Simulation summary

Q: What does r2SCAN give for Ca2LaAu [Cmcm]?
A: The average on-site plus induced spin moment μ_s per La is 0.22 Bohr magnetons.

Task: estimate the r²SCAN+U result for Ba3MnSb2O9 [P-3m1].
Answer: average on-site plus induced spin moment μ_s per Mn 5 Bohr magnetons

Task: estimate the r²SCAN+U+rVV10 result for CdFe2I2Br6 [P-3].
Answer: average on-site plus induced spin moment μ_s per Fe 5 Bohr magnetons

Q: What does r2SCAN give for Sr3CuRhO6 [C2/c]?
A: The average on-site plus induced spin moment μ_s per Cu is 1 Bohr magnetons and the average on-site plus induced spin moment μ_s per Rh is 1 Bohr magnetons.

Q: What does r²SCAN+U give for MnHf(AsO4)2 [I-4m2]?
A: The average on-site plus induced spin moment μ_s per Mn is 5 Bohr magnetons.

Q: What does r2SCAN give for LaNiO2 [P4/mmm]?
A: The average on-site plus induced spin moment μ_s per Ni is 0.89 Bohr magnetons.

Task: estimate the r2SCAN result for TiFeAl2 [P4/mmm].
Answer: average on-site plus induced spin moment μ_s per Fe 2.31 Bohr magnetons

Q: What does r²SCAN+rVV10 give for C8H12MnN10O2 [Cc]?
A: The average on-site plus induced spin moment μ_s per Mn is 5 Bohr magnetons.